First-principles data

r2SCAN+U predicts that Co₃AsO₆ [R3, rhombohedral] has a bulk modulus of 197 GPa.
PET-OMat-S (machine-learned potential) gives AlCo₆P₄ [P-6m2, hexagonal] a bulk modulus of 206 GPa.
GGA-PBEsol predicts that RbCuSe [P6₃/mmc, hexagonal] has a bulk modulus of 40 GPa.
r²SCAN gives Fe₂AlSi [Pm-3m, cubic] a bulk modulus of 235 GPa.
r²SCAN predicts that Sc₃PtGa₂ [P4/mmm, tetragonal] has a bulk modulus of 100 GPa.
r²SCAN predicts that NbRuAs [F-43m, cubic] has a bulk modulus of 198 GPa.
r²SCAN gives PtSnTe [Pca21] a bulk modulus of 106 GPa.
r²SCAN predicts that YPd₂Al₂ [P4/nmm, tetragonal] has a bulk modulus of 115 GPa.
r²SCAN predicts that cubic Laves phase ScNi₂ has a bulk modulus of 156 GPa.
r²SCAN gives KBaNb₂O₆ [Fm-3m, cubic] a bulk modulus of 191 GPa.
r²SCAN gives BaZnGaAl₂ [I4mm, tetragonal] a bulk modulus of 57 GPa.
r²SCAN gives SrAl3Ge3 [R-3] a bulk modulus of 48 GPa.
r²SCAN gives CuAgP4 [Pc] a bulk modulus of 88 GPa.
AM05 predicts that CdHg₃STe₃ [Amm2, orthorhombic] has a bulk modulus of 41 GPa.
r²SCAN predicts that ZnAl₁₀O₁₆ [R3m, rhombohedral] has a bulk modulus of 212 GPa.
r²SCAN gives Ca3STe2 [P-3m1] a bulk modulus of 46 GPa.